DFT results

## hexagonal Ba₃BiZn₃ (#176)
r²SCAN results
absolute value of eQV_zz/h at the bismuth nucleus: 401 MHz
highest ν_NQR(Bi): 66.8 MHz

## chalcopyrite AsGa₂P
r²SCAN results
absolute value of eQV_zz/h at the arsenic nucleus: 3.67 MHz
highest ν_NQR(As): 1.83 MHz
EFG V_zz (P): 0.21 ×10²¹ V/m²
(V_xx − V_yy)/V_zz at the P site: 0.00

## CsCuMgF6 (Imma)
r²SCAN results
absolute value of eQV_zz/h at the copper nucleus: 25.0 MHz
highest ν_NQR(Cu): 12.5 MHz
EFG V_zz (Mg): -1.45 ×10²¹ V/m²
(V_xx − V_yy)/V_zz at the Mg site: 0.11
absolute value of eQV_zz/h at the magnesium nucleus: 6.99 MHz
highest ν_NQR(Mg): 2.09 MHz

## tetragonal CoHf₄Pt (#97)
r²SCAN results
absolute value of eQV_zz/h at the cobalt nucleus: 33.1 MHz
highest ν_NQR(Co): 7.08 MHz

## tetragonal Rh₉Sc₂Ta (#123)
r²SCAN results
absolute value of eQV_zz/h at the tantalum nucleus: 105 MHz
highest ν_NQR(Ta): 22.5 MHz

## HfTaMo6 (Amm2)
r²SCAN results
absolute value of eQV_zz/h at the tantalum nucleus: 132 MHz
highest ν_NQR(Ta): 25.6 MHz

## BaEuCu2Sb2 (P-3m1)
r2SCAN+rVV10 results
absolute value of eQV_zz/h at the europium nucleus: 11.8 MHz
highest ν_NQR(Eu): 3.53 MHz
EFG V_zz (Cu): 7.55 ×10²¹ V/m²
(V_xx − V_yy)/V_zz at the Cu site: 0.00
absolute value of eQV_zz/h at the copper nucleus: 40.2 MHz
highest ν_NQR(Cu): 20.1 MHz

## tetragonal AgHfTi₂ (#123)
r²SCAN results
absolute value of eQV_zz/h at the titanium nucleus: 6.24 MHz
highest ν_NQR(Ti): 1.34 MHz
EFG V_zz (Ag): -6.33 ×10²¹ V/m²
(V_xx − V_yy)/V_zz at the Ag site: 0.00

## monoclinic B₂BeH₈ (#15)
r2SCAN+rVV10 results
absolute value of eQV_zz/h at the boron nucleus: 0.984 MHz
highest ν_NQR(B): 0.540 MHz

## tetragonal Ca₈Mg₄Sr (#139)
r²SCAN results
absolute value of eQV_zz/h at the magnesium nucleus: 2.23 MHz
highest ν_NQR(Mg): 0.636 MHz

## La3Cu2Al2 (Immm)
r²SCAN results
absolute value of eQV_zz/h at the aluminum nucleus: 9.24 MHz
highest ν_NQR(Al): 2.76 MHz

## Rb2InNp3O12 (C2/m)
r2SCAN+U results
absolute value of eQV_zz/h at the indium nucleus: 55.8 MHz
highest ν_NQR(In): 9.01 MHz

## tetragonal CoCuNi₂ (#123)
r²SCAN results
absolute value of eQV_zz/h at the nickel nucleus: 0.691 MHz
highest ν_NQR(Ni): 0.346 MHz
EFG V_zz (Cu): 0.48 ×10²¹ V/m²
(V_xx − V_yy)/V_zz at the Cu site: 0.00
absolute value of eQV_zz/h at the copper nucleus: 2.53 MHz
highest ν_NQR(Cu): 1.27 MHz

## CuInTeS (Cc)
r2SCAN+rVV10 results
absolute value of eQV_zz/h at the sulfur nucleus: 9.37 MHz
highest ν_NQR(S): 5.33 MHz

## monoclinic CsLiPaTe₄ (#11)
r2SCAN+rVV10 results
absolute value of eQV_zz/h at the lithium nucleus: 0.086 MHz
highest ν_NQR(Li): 0.049 MHz

## Cr2ZrSe4 (C2/m)
r²SCAN results
absolute value of eQV_zz/h at the zirconium nucleus: 10.5 MHz
highest ν_NQR(Zr): 2.95 MHz